LAK predicts that SnHfO₃ in R3m has a unit cell volume (hexagonal axes) of 218.9 Å³, a number of formula units Z of 3 and a volume per atom of 14.59 Å³.
PET-OMat-S (machine-learned potential) gives ordered HgSe₀.₅Te₀.₅ in Pmn2₁ a unit cell volume of 270.3 Å³ and a number of atoms in the cell of 8.
r2SCAN+D4 predicts that AlPBr₄Cl₄ in P4̄3m has a unit cell volume (Z = 1) of 352.2 Å³.
PBEsol gives Ta₃PdPt₂ in P4/mmm a unit cell volume of 95.07 Å³, a number of formula units Z of 1 and a volume per atom of 15.84 Å³.
BEEF-vdW predicts that Ba₂Ag₂Cu₂Se₃S in Cm has a unit cell volume of 499.2 Å³ and a number of formula units Z of 2.
r²SCAN predicts that Pb in Fm-3m has a unit cell volume (4 atoms) of 124.3 Å³.
r²SCAN predicts that Rb₂Hf₃OF₁₂ in R3̄m has a unit cell volume (hexagonal axes) of 1528 Å³ and a number of atoms in the cell of 108.
SCAN predicts that CuCrO2 in R-3m has a unit cell volume (hexagonal axes) of 129.4 Å³ and a number of formula units Z of 3.